Simulation summary

[DFT (PBEsol)] Cu₄GeSiTi₃ [P6̄, hexagonal]: volume of the unit cell = 122.0 Å³, number of formula units Z = 1
[r2SCAN+D4] Cl₂TeTh [P2₁/m, monoclinic]: volume of the unit cell = 224.6 Å³, number of atoms in the cell = 8, volume per atom = 28.08 Å³
[DFT (r2SCAN)] Ag₂KSe₂Tl [P3̄m1, trigonal]: volume of the unit cell (6 atoms) = 160.4 Å³
[DFT-LDA] Al₃As₂N [I4̄m2, tetragonal]: volume of the unit cell = 206.1 Å³, number of atoms in the cell = 12
[MS2] zincblende mercury(II) selenide: volume of the unit cell = 232.7 Å³, number of atoms in the cell = 8, volume per atom = 29.09 Å³
[hybrid DFT (HSE06)] antifluorite dilithium sulfide: volume of the unit cell (12 atoms) = 182.8 Å³
[OFR2] HfV₃ [Fm3̄m, cubic]: volume of the unit cell = 240.6 Å³, number of atoms in the cell = 16
[DFT (r2SCAN)] AlGa₂Zr [I4̄m2, tetragonal]: volume of the unit cell = 138.1 Å³, number of atoms in the cell = 8
[PET-OMat-S (machine-learned potential)] GaMn₃ [P6₃/mmc, hexagonal]: volume of the unit cell = 97.01 Å³, number of formula units Z = 2, volume per atom = 12.13 Å³
[BEEF-vdW] HfTa₂W₅ [P4̄m2, tetragonal]: volume of the unit cell = 137.1 Å³, number of formula units Z = 1
[DFT (PBE)] wurtzite AlP [P63mc]: volume of the unit cell (Z = 2) = 83.54 Å³
[DFT (PBEsol)] FeNi₃ [Pmmn, orthorhombic]: volume of the unit cell (8 atoms) = 84.55 Å³
[BLYP] As₂NaSn₂ [R3̄m, rhombohedral]: volume of the unit cell (hexagonal axes) = 440.4 Å³, number of formula units Z = 3, volume per atom = 29.36 Å³
[GFN1-xTB (tight binding)] As₅GaIn₅N [P3m1, trigonal]: volume of the unit cell (12 atoms) = 304.5 Å³, volume per atom = 25.37 Å³
[MACE-MPA-0 (machine-learned potential)] Pb2ScTaO6 [Pmm2]: volume of the unit cell (10 atoms) = 142.4 Å³, volume per atom = 14.24 Å³
[MACE-MPA-0 (machine-learned potential)] Co₂O₆SnTi [R3, rhombohedral]: volume of the unit cell (hexagonal axes) = 337.8 Å³, number of atoms in the cell = 30, volume per atom = 11.26 Å³
[MACE-MPA-0 (machine-learned potential)] C₆NbTa₃Ti₂ [C2, monoclinic]: volume of the unit cell = 261.2 Å³, number of formula units Z = 2, volume per atom = 10.88 Å³
[MACE-MPA-0 (machine-learned potential)] CoZrN2Cl [F222] (remark: doubtful: it relaxed to a cell whose proportions differ from the given one's by over 8%): volume of the unit cell = 296.5 Å³, number of atoms in the cell = 20
[MACE-MPA-0 (machine-learned potential)] tantalum(IV) carbide [R3̄m, rhombohedral]: volume of the unit cell (hexagonal axes, Z = 6) = 164.6 Å³, volume per atom = 13.72 Å³
[hybrid DFT (HSE06)] Cu₂GaInSSe₃ [Cm, monoclinic]: volume of the unit cell (16 atoms) = 361.2 Å³
[r2SCAN+rVV10] CsSe₂Y [P6₃/mmc, hexagonal]: volume of the unit cell (Z = 2) = 255.1 Å³
[PET-OMat-S (machine-learned potential)] TiVN [P4/nmm]: volume of the unit cell (6 atoms) = 66.99 Å³, volume per atom = 11.16 Å³
[GFN1-xTB (tight binding)] CuPt-ordered In₀.₅Ga₀.₅P [R3m, rhombohedral]: volume of the unit cell (hexagonal axes) = 289.4 Å³, number of atoms in the cell = 12, volume per atom = 24.11 Å³
[r2SCAN+rVV10] Au₂Cl₃KSi₂Sr₄ [R3̄m, rhombohedral]: volume of the unit cell (hexagonal axes, 36 atoms) = 974.9 Å³
[DFT (r2SCAN)] Co₃Ta [I4/mmm, tetragonal]: volume of the unit cell = 193.9 Å³, number of atoms in the cell = 16
[r2SCAN+rVV10] Cs₂I₃Rb [P3̄m1, trigonal]: volume of the unit cell (Z = 1) = 322.7 Å³
[DFT (r2SCAN)] Li₂Se₈Ti₅ [C2/m, monoclinic]: volume of the unit cell = 581.7 Å³, number of formula units Z = 2
[r2SCAN+D3(BJ)] CuScSe₂ [P4̄2₁m, tetragonal]: volume of the unit cell (Z = 2) = 158.6 Å³
[PBE+U] F₅KNa₂Ni [P4/mbm, tetragonal]: volume of the unit cell = 259.7 Å³, number of atoms in the cell = 18
[SCAN] GaNb₆Sn [Pm3̄, cubic]: volume of the unit cell (8 atoms) = 144.4 Å³, volume per atom = 18.05 Å³
[SCAN] zinc monoxide [F4̄3m, cubic]: volume of the unit cell = 93.76 Å³, number of formula units Z = 4
[Stillinger-Weber (force field)] zincblende cadmium monosulfide [F4̄3m, cubic]: volume of the unit cell = 198.7 Å³, number of formula units Z = 4